NbBS (R-3m) by r2SCAN+D3(BJ)-ATM → unit-cell volume (hexagonal axes) 253.9 Å³, number of atoms in the cell 18
Al₆N₂P₂SbAs (#1) by MACE-MPA-0 (machine-learned potential) → unit-cell volume (12 atoms) 216.9 Å³, volume per atom 18.08 Å³
Sn2TeSSe2 (P2/m) by PBE+D3(BJ) → unit-cell volume 313.5 Å³, number of atoms in the cell 12, volume per atom 26.13 Å³
TiSiO4 (P21) by r²SCAN → unit-cell volume (12 atoms) 246.2 Å³, volume per atom 20.52 Å³
potassium dithiomolybdate (K₂MoO₂S₂) (#15) by HSE → unit-cell volume 685.3 Å³, number of atoms in the cell 28
Ta2TiCN2 (Pm) by GGA-PBEsol → unit-cell volume (6 atoms) 66.61 Å³
YTaO4 (I41/amd) by r²SCAN → unit-cell volume (Z = 4) 351.7 Å³
Li2TlGaSe4 (C2) by GGA-PBEsol → unit-cell volume (16 atoms) 398.3 Å³, volume per atom 24.90 Å³
LaLu2Cu (P4mm) by optPBE-vdW → unit-cell volume 106.9 Å³, number of atoms in the cell 4
NaPtO6I (P312) by DFT-LDA → unit-cell volume 112.9 Å³, number of formula units Z 1
Sc₆As₂PS₃ (#12) by HSE → unit-cell volume 448.3 Å³, number of formula units Z 2
AlIrMn₂ (#123) by r²SCAN → unit-cell volume (8 atoms) 110.4 Å³
CdHgS2 (P3m1) by PW91 → unit-cell volume 103.7 Å³, number of formula units Z 1
HfSrRb₂O₄ (#13) by r2SCAN+rVV10 → unit-cell volume (Z = 2) 269.6 Å³
In₂CdSiAs₂P₂ (#42) by HSE → unit-cell volume 792.5 Å³, number of atoms in the cell 32, volume per atom 24.77 Å³
AlYB₄ (#123) by r²SCAN → unit-cell volume 64.68 Å³, number of atoms in the cell 6